DFT results

## Co2Mn3Cr3O16 in Cm
r²SCAN+U results
magnetization M: 0.54 μ_B/atom

## Al4Si3O12 in I4122
r2SCAN results
magnetization M: 0.00 μ_B/atom

## BaO16V8 in P-1
r²SCAN+U results
rigidity modulus: 52.5 GPa
modulus of elasticity in tension: 140 GPa
Poisson's ratio: 0.34
density: 4.57 g/cm^3
hydrostatic bulk modulus: 141 GPa
A_U: 2.6

## thiospinel zinc thiochromite
PBE+U results
remark: without LO-TO splitting
highest phonon wavenumber at q = 0 (without LO–TO splitting): 360 1/cm

## 4H-silicon carbide, chlorine at the carbon position paired with interstitial carbon
HSE06 results
remark: Cl_C–C_i(0) has rearranged away from the named sites
magnetic moment (q = 0): 1 μ_B

## Cu2Ga2ScY in P-3m1
r2SCAN results
lattice parameter a: 4.258 angstrom
cell parameter along the c axis: 6.790 angstrom
density: 6.235 g/cm^3
average nearest-neighbour interatomic distance: 2.632 angstrom

## ScOBr (scandium oxybromide) in Pnma
r²SCAN+rVV10 results
E_form: -3.05 eV/atom

## zinc blende ZnTe, interstitial zinc
DD-RSH-CAM results
zero-phonon line for electron capture in charge state +2: 1.41 eV
Franck–Condon relaxation energy on electron trapping by the +2 charge state: 0.36 eV
PL band maximum ħω_max for radiative capture of a CBM electron in charge state +2: 1.05 eV
300 K emission peak width (FWHM) for capture of a CBM electron by the +2 charge state: 0.32 eV

## Yb2(C2O4)(HPO3)2·4H2O in P-1
r2SCAN results
elastic stiffness C11: 118 GPa
elastic stiffness C12: 30.5 GPa
elastic stiffness C13: 28.9 GPa
elastic stiffness C22: 128 GPa
elastic stiffness C23: 31.5 GPa
elastic stiffness C33: 81.1 GPa

## Ag2PdY3 in P4/mmm
r2SCAN results
lattice parameter a: 3.565 angstrom
cell parameter along the c axis: 10.86 angstrom
density: 7.087 g/cm^3
average nearest-neighbour interatomic distance: 3.084 angstrom
minimum first-shell coordination distance d_min of Y: 3.046 angstrom
largest Y–ligand distance in the first coordination shell: 3.717 angstrom

## double perovskite Ba2CdO6W in Fm-3m, at 6 GPa
HSE06@PBE results
theoretical energy band gap: 4.76 eV

## AlCr2GaO6 in R3
r²SCAN+U results
elastic stiffness C15: 1.8 GPa

## Ga2LuNi in Cmcm
LDA results
remark: doubtful: it includes the strain energy of another functional's geometry
E_form: -0.69 eV/atom

## D8m pentamolybdenum trisilicide, Ca at infinite dilution
r2SCAN results
remark: it replaces Mo; with a chemical potential of -0.31 eV for the replaced atom
heat of solution with respect to the pure elemental solute: 1.59 eV

## C12Cr8La21Sb7 in Fm-3m
r2SCAN results
V/N: 23.7 A^3/atom

## AgBiCl2S in Cmcm, vacancy on the bismuth sublattice, in the growth that favours it most
r²SCAN with HSE06 band edges results
formation energy for E_F in the middle of the band gap: 0.92 eV

## Ge4Li3MoNb3Ru4 in R3m
HSE06 results
theoretical minimum vertical gap between the valence and conduction bands: 0.66 eV
decomposition energy (negative if stable): 11 meV/atom

## Ag2GeTe4Zn in I-4
r²SCAN+rVV10 results
E_form: -0.18 eV/atom

## BO3PSr3 in P63/mmc
r2SCAN results
square root of the per-axis mean-square displacement (MSD) of Sr at 0 K: 0.042 angstrom
square root of the per-axis mean-square displacement (MSD) of B at 0 K: 0.053 angstrom
square root of the per-axis mean-square displacement (MSD) of P at 0 K: 0.056 angstrom
square root of the per-axis mean-square displacement (MSD) of O at 0 K: 0.059 angstrom

## CdInAsTe in R3m
PBEsol0 results
theoretical energy band gap: 1.07 eV

## PtRh4 in I4/m, (100) surface, 9.0 Å film
PBEsol results
density of states within about 0.2 eV of the Fermi energy: 1.549 states/eV per atom

## MoO6SbSr in P-31c
r²SCAN+U results
bulk modulus K: 97 GPa

## Ta3Cr3N in Fd-3m
r2SCAN results
saturation magnetisation μ_0M_s: 0.094 T
spin polarization at the Fermi level: 54 %

## MgCN2 (magnesium cyanamide) in R-3m, +1% biaxial strain in the (0001) plane
HSE06 results
theoretical energy band gap: 5.15 eV